Computed values

C10H24N2NiO6 (C2, monoclinic)
functional: r2SCAN+rVV10
magnetic moment per atom: 0.05 Bohr magnetons per atom

Br12Cs3Pu4 (Im-3, cubic)
functional: r2SCAN+U
magnetic moment per atom: 1.21 Bohr magnetons per atom

AsC2Ti3 (P63/mmc, hexagonal)
functional: PBEsol
magnetic moment per atom: 0.00 Bohr magnetons per atom

hexagonal In2S4Zn (P-3m1, trigonal)
functional: HSE06+D3
magnetic moment per atom: 0.00 Bohr magnetons per atom

PrRh2Si2 (I4/mmm, tetragonal)
functional: r²SCAN
remark: 4f moments left out
magnetic moment per atom: 0.00 Bohr magnetons per atom

B4SiTi3 (P-6m2, hexagonal)
functional: PBEsol
magnetic moment per atom: 0.00 Bohr magnetons per atom

CeCs2LaS4 (P-3m1, trigonal)
functional: r2SCAN+rVV10
magnetic moment per atom: 0.12 Bohr magnetons per atom

Ce3In (Pm-3m, cubic)
functional: r²SCAN
magnetic moment per atom: 1.19 Bohr magnetons per atom

AgMn3Cr8S16 (R3m)
functional: r²SCAN
magnetic moment per atom: 1.36 Bohr magnetons per atom

Mn2Ir4GaGe (R-3m)
functional: r²SCAN
magnetic moment per atom: 1.14 Bohr magnetons per atom

GaPdY4 (C2/c, monoclinic)
functional: r²SCAN
magnetic moment per atom: 0.09 Bohr magnetons per atom

Br6CuIrNa (P-31c, trigonal)
functional: r2SCAN+rVV10
magnetic moment per atom: 0.11 Bohr magnetons per atom

Tl2MgUTe4 (P2/m)
functional: r2SCAN+rVV10
magnetic moment per atom: 0.00 Bohr magnetons per atom

Mg2TiZr (P4mm, tetragonal)
functional: r²SCAN
magnetic moment per atom: 0.03 Bohr magnetons per atom

Ge11HfS24 (P2, monoclinic)
functional: r2SCAN+rVV10
magnetic moment per atom: 0.00 Bohr magnetons per atom

Cu2O2Sr (I41/amd, tetragonal)
functional: HSEsol
magnetic moment per atom: 0.00 Bohr magnetons per atom

Fe3NiO24P6Sn2 (R3, rhombohedral)
functional: r2SCAN+U
magnetic moment per atom: 0.06 Bohr magnetons per atom

Ag2Hg2S4SeSi (P21, monoclinic)
functional: r²SCAN
magnetic moment per atom: 0.00 Bohr magnetons per atom

Ga2Mn3Si4 (Cmcm, orthorhombic)
functional: PBEsol
magnetic moment per atom: 0.00 Bohr magnetons per atom

CaGaO5ScSr (Cm, monoclinic)
functional: HSEsol
magnetic moment per atom: 0.00 Bohr magnetons per atom

Bi2O9SrTa2 (I4/mmm, tetragonal)
functional: r²SCAN
magnetic moment per atom: 0.00 Bohr magnetons per atom

Ni2O5Ti (P1, triclinic)
functional: r2SCAN+U
magnetic moment per atom: 0.25 Bohr magnetons per atom

InMgSc (P63/mmc, hexagonal)
functional: r²SCAN
magnetic moment per atom: 0.00 Bohr magnetons per atom

Cu9Y2Zn8 (R-3m, rhombohedral)
functional: r²SCAN
magnetic moment per atom: 0.00 Bohr magnetons per atom

CrCoRh2 (Pmmm)
functional: r²SCAN
magnetic moment per atom: 0.00 Bohr magnetons per atom

Ag2Se2Sr (I41/amd, tetragonal)
functional: r²SCAN
magnetic moment per atom: 0.00 Bohr magnetons per atom

C10H10FeN4O10 (P-1, triclinic)
functional: r²SCAN
magnetic moment per atom: 0.11 Bohr magnetons per atom

La2Mn3P4Rh (P-4m2, tetragonal)
functional: r²SCAN
magnetic moment per atom: 0.38 Bohr magnetons per atom

PbPoS3 (R3c)
functional: r2SCAN+rVV10
magnetic moment per atom: 0.00 Bohr magnetons per atom

Ga3U2Zn (P63/mmc, hexagonal)
functional: r²SCAN
magnetic moment per atom: 0.00 Bohr magnetons per atom

Co4B3 (Pnma)
functional: r²SCAN
magnetic moment per atom: 0.46 Bohr magnetons per atom

BiLiO3 (R-3, rhombohedral)
functional: HSE06
magnetic moment per atom: 0.00 Bohr magnetons per atom